DFT results

Crystal, Space group, Functional, r2SCAN high-frequency relative permittivity
ZnHf(BO3)2, R-3, DFT-r2SCAN, 3.61